* cubic NaBr(100)/cubic CdSe(110) interface: r2SCAN+rVV10 with HSE06 band edges valence offset (film less substrate) -1.56 eV, conduction offset (film less substrate) 2.38 eV